Q: What does r2SCAN give for CmTc₂O₈ in Fm3̄m?
A: The distance to the convex hull is 0.0 meV atom⁻¹, the E_coh is 5.53 eV atom⁻¹, the density of states at the Fermi level is 0.40 per eV per atom, the bare electronic specific heat coefficient γ is 1.14 ×10⁻⁴ k_B/K per atom, the density is 4.30 g/cm³ and the total magnetic moment is 6.35 μB per formula unit.

Q: What does r2SCAN give for Ba₃Sr₃Ge₄ in Amm2?
A: The distance to the convex hull is 88 meV atom⁻¹, the E_coh is 3.30 eV atom⁻¹, the density of states at the Fermi level is 0.84 per eV per atom, the bare electronic specific heat coefficient γ is 19.7 mJ/(mol K²) and the density is 4.61 g/cm³.

Task: estimate the r2SCAN result for Mg4TaRh5 in P4/mmm.
Answer: distance to the convex hull 81 meV atom⁻¹, E_coh 4.76 eV atom⁻¹, density of states at the Fermi level 0.38 per eV per atom, bare electronic specific heat coefficient γ 8.9 mJ/(mol K²), density 8.70 g/cm³ and formation energy per atom including spin-orbit coupling -0.554 eV atom⁻¹

Q: What does r2SCAN give for La₂Rh₃ZnAs₄ in P4̄m2?
A: The distance to the convex hull is 73 meV atom⁻¹, the E_coh is 4.70 eV atom⁻¹, the density of states at the Fermi level is 0.38 per eV per atom, the bare electronic specific heat coefficient γ is 8.9 mJ/(mol K²) and the density is 8.34 g/cm³.